We ran BSE on r2SCAN on ZnMoN<sub>2</sub> in P6<sub>3</sub>mc and found that its linear dichroism in N K-edge XAS is 2.54 Mb and its energy of the first N K-edge peak below the conduction band minimum (BSE) is -1.0 eV.